First-principles data

Sr3TeO4I2 in Amm2 by r2SCANh => formation energy -2.3 eV/atom